First-principles data

[a learned potential, harmonic, at constant volume, without any electrons' part, on a structure that the potential relaxed and DFT didn't] Na17Li3H2(CH3)2(CN2)8 (space group P1): lattice specific heat C_v at 298 K (harmonic phonons, ML potential) = 923 J/(mol K)
[PBEsol+DMFT] Ir4Ni (space group I4/m): electronic heat capacity coefficient = 17.995 mJ/(mol K²)
[DFT-r2SCAN] InNb4O5F (space group P4/mmm): energy above the ground-state hull = 74 meV/atom, cohesion energy = 6.21 eV atom⁻¹, DOS(E_F) = 0.18 per eV per atom, band value of the electronic specific heat coefficient = 4.6 mJ/(mol K²), ρ = 6.59 g/cm^3
[DFT-r2SCAN] Mg3Ag2Al (space group P4/mmm): energy above the ground-state hull = 55 meV/atom, cohesion energy = 2.53 eV atom⁻¹, DOS(E_F) = 0.26 per eV per atom, band value of the electronic specific heat coefficient = 3.66 mJ/(mol K²), ρ = 4.76 g/cm^3
[DFT-r2SCAN] Ba3Cu2RuO9 (space group P-3m1): S_vib(50 K) = 28 J/(mol K), S_vib(100 K) = 104 J/(mol K), S_vib(200 K) = 255 J/(mol K), S_vib(298 K) = 375 J/(mol K), S_vib(600 K) = 616 J/(mol K), S_vib(1000 K) = 802 J/(mol K)
[PBEsol+DMFT] TiPdIn, film with its surfaces parallel to the (10-10) planes, thickness ≈ 8 Å, Mg substituted for the outermost In: electronic heat capacity coefficient = 10.839 mJ/(mol K²)
[DFT-r2SCAN] IrAlSi (space group Amm2): energy above the ground-state hull = 79 meV/atom, cohesion energy = 5.79 eV atom⁻¹, DOS(E_F) = 0.26 per eV per atom, band value of the electronic specific heat coefficient = 1.83 mJ/(mol K²), ρ = 9.45 g/cm^3, E_form (SOC) = -0.647 eV atom⁻¹
[DFT-r2SCAN] BaPt4B (space group Pnma): energy above the ground-state hull = 0.0 meV/atom, cohesion energy = 5.81 eV atom⁻¹, DOS(E_F) = 0.24 per eV per atom, band value of the electronic specific heat coefficient = 3.42 mJ/(mol K²), ρ = 14.68 g/cm^3, E_form (SOC) = -0.614 eV atom⁻¹
[DFT-r2SCAN] CaPt5Ga2 (space group Immm): energy above the ground-state hull = 37 meV/atom, cohesion energy = 5.27 eV atom⁻¹, DOS(E_F) = 0.30 per eV per atom, band value of the electronic specific heat coefficient = 5.76 mJ/(mol K²), ρ = 13.89 g/cm^3, E_form (SOC) = -0.710 eV atom⁻¹
[DFT-r2SCAN] BaCuTeO6 (space group P312): S_vib(50 K) = 18.0 J/(mol K), S_vib(100 K) = 54.9 J/(mol K), S_vib(200 K) = 126.9 J/(mol K), S_vib(298 K) = 188.1 J/(mol K), S_vib(600 K) = 323.1 J/(mol K), S_vib(1000 K) = 432.0 J/(mol K)
[DFT-r2SCAN] Zr2NiGeSi (space group C2/m): energy above the ground-state hull = 27 meV/atom, cohesion energy = 5.81 eV atom⁻¹, DOS(E_F) = 0.61 per eV per atom, band value of the electronic specific heat coefficient = 7.20 mJ/(mol K²), ρ = 6.90 g/cm^3
[DFT-r2SCAN] Ba2PdAl4Si3 (space group P-4m2): energy above the ground-state hull = 117 meV/atom, cohesion energy = 4.05 eV atom⁻¹, DOS(E_F) = 0.27 per eV per atom, band value of the electronic specific heat coefficient = 6.3 mJ/(mol K²), ρ = 4.43 g/cm^3
[DFT-r2SCAN] LaTi4Se8 (space group R-3m): energy above the ground-state hull = 29 meV/atom, cohesion energy = 4.81 eV atom⁻¹, DOS(E_F) = 0.53 per eV per atom, band value of the electronic specific heat coefficient = 16.2 mJ/(mol K²), ρ = 4.90 g/cm^3
[DFT-r2SCAN] Sr2Au5Zn2 (space group P4/mmm): energy above the ground-state hull = 106 meV/atom, cohesion energy = 3.16 eV atom⁻¹, DOS(E_F) = 0.27 per eV per atom, band value of the electronic specific heat coefficient = 5.76 mJ/(mol K²), ρ = 11.02 g/cm^3, E_form (SOC) = -0.515 eV atom⁻¹
[DFT-r2SCAN] Hf2WAl3 (space group R-3m): energy above the ground-state hull = 23 meV/atom, cohesion energy = 5.65 eV atom⁻¹, DOS(E_F) = 0.56 per eV per atom, band value of the electronic specific heat coefficient = 7.92 mJ/(mol K²), ρ = 9.88 g/cm^3, E_form (SOC) = -0.404 eV atom⁻¹
[DFT-r2SCAN] Zr4C2Se (space group R-3m): energy above the ground-state hull = 56 meV/atom, cohesion energy = 6.84 eV atom⁻¹, DOS(E_F) = 0.33 per eV per atom, band value of the electronic specific heat coefficient = 5.46 mJ/(mol K²), ρ = 6.54 g/cm^3